First-principles data

We ran r2SCAN meta-GGA on a (11-22)-oriented BaPdWO6 surface in P312 (half a plane of O termination above O, half a plane of O and BaPdW) and found that its γ_surf is 0.84 J/m².
We ran r2SCAN meta-GGA on the (10-11) surface of AlB2-type YB2 in P6/mmm and found that its γ_surf is 1.80 J/m².